Computed values

[vdW-DF3-opt2] rock-salt YbAs: cell volume V (8 atoms) = 190.0 Å³
[r2SCAN] In4As3P [P-43m]: cell volume V (8 atoms) = 222.2 Å³
[LDA] Cs2H2FCl3 [Fmm2]: cell volume V (32 atoms) = 792.3 Å³, volume per atom = 24.76 Å³
[r2SCAN] MgPdGa [P63/mmc]: cell volume V = 96.96 Å³, number of atoms in the cell = 6
[HSE06] CaMg2P2 [P-3m1]: cell volume V = 107.8 Å³, number of atoms in the cell = 5
[SCAN+rVV10] GaBN2 [P-4m2]: cell volume V = 33.37 Å³, number of atoms in the cell = 4
[r2SCAN+rVV10] Ca2In2S5 [P-3m1]: cell volume V (9 atoms) = 224.3 Å³, volume per atom = 24.92 Å³
[optB88-vdW] 3R-ZrCl2: cell volume V (hexagonal axes) = 194.6 Å³, number of atoms in the cell = 9, volume per atom = 21.62 Å³
[HISS] TiNi3Au2 [Cmmm]: cell volume V = 160.1 Å³, number of formula units Z = 2
[HSE06] Sr3Lu(BO3)3 [P6_3]: cell volume V = 413.1 Å³, number of atoms in the cell = 32, volume per atom = 12.91 Å³
[HSE06] CaMgBe2Se4 [I-4]: cell volume V (16 atoms) = 360.2 Å³, volume per atom = 22.51 Å³
[r2SCAN+D3(BJ)] C2H3AgClN [P2_1/m]: cell volume V = 211.1 Å³, number of formula units Z = 2